[r2SCAN] BaMgZn2Ga2 (P-3m1): density of states at the Fermi level = 0.42 per eV per atom
[rVV10] Ca2CdI6 (C2/m), two-dimensional (2D) nanosheet, N = 3 layers: surface electron affinity (EA) = 4.30 eV
[OFR2] HfZrO (P3m1) (remark: doubtful: it includes the strain energy of another functional's geometry): ΔHf = -1.84 eV atom⁻¹
[PBEsol+DMFT] CrRuFe2 (P4/mmm), uniaxial strain ∥ [110]: +0.8%: maximum dynamically screened moment of a d shell in the paramagnetic state = 0.693 μB, max. instantaneous d moment = 2.066 μB, quasiparticle mass renormalisation = 1.764